Calculated properties

Calculations on Ba$_4$Ir$_4$B$_3$ (space group Cm, monoclinic) with r²SCAN yield a cell volume (Z = 2) of 476.7 Å³ and a volume per atom of 21.67 Å³.
With r²SCAN, we obtain for YPtGe (space group Pnma, orthorhombic) a cell volume of 232.4 Å³ and a number of formula units Z of 4.
With r²SCAN, we obtain for Y6ZnIn2 (space group P-62m) a cell volume of 256.9 Å³, a number of formula units Z of 1 and a volume per atom of 28.55 Å³.
Calculations on Ga7P2As5 (space group R3m) with GFN1-xTB (tight binding) yield a cell volume (hexagonal axes, 42 atoms) of 988.5 Å³ and a volume per atom of 23.54 Å³.
With HISS+SOC, we obtain for Ru$_2$CoNiAl$_4$ (space group P4mm, tetragonal) a cell volume of 97.89 Å³ and a number of atoms in the cell of 8.
With r²SCAN, we obtain for LiTi$_2$Tc (space group P4/mmm, tetragonal) a cell volume (Z = 1) of 64.36 Å³ and a volume per atom of 16.09 Å³.
With HSE, we obtain for IrCo$_2$Al$_4$ (space group Cmmm, orthorhombic) a cell volume of 186.6 Å³, a number of formula units Z of 2 and a volume per atom of 13.33 Å³.
Calculations on ScInSn (space group Cmcm, orthorhombic) with r2SCAN+rVV10 yield a cell volume of 274.3 Å³ and a number of atoms in the cell of 12.
Calculations on α-CoI$_2$ (space group P$\bar{3}$m1, trigonal) with r2SCAN+U+rVV10 yield a cell volume of 93.84 Å³ and a number of formula units Z of 1.
Calculations on rhombohedral CsGeBr3 (space group R3m) with GGA-PBE yield a cell volume (hexagonal axes, 15 atoms) of 567.8 Å³ and a volume per atom of 37.85 Å³.
With HSEsol, we obtain for CuAuS (space group Cmme, orthorhombic) a cell volume (12 atoms) of 262.0 Å³.
With LDA, we obtain for NbRuZn (space group P63/mmc) a cell volume (6 atoms) of 85.85 Å³.
With PET-OMAD-S (machine-learned potential), we obtain for InGa$_4$Sb$_3$As$_2$ (space group R3m, rhombohedral) a cell volume (hexagonal axes) of 819.6 Å³, a number of formula units Z of 3 and a volume per atom of 27.32 Å³.
With r²SCAN, we obtain for Ru$_2$NiGeSi$_2$ (space group P4/mmm, tetragonal) a cell volume (Z = 1) of 74.28 Å³.
With LDA, we obtain for Ba2SeTe (space group R-3m) a cell volume (hexagonal axes) of 448.3 Å³ and a number of atoms in the cell of 12.
With GGA-PBE, we obtain for gamma-CuBr (space group F$\bar{4}$3m, cubic) a cell volume of 187.7 Å³ and a number of atoms in the cell of 8.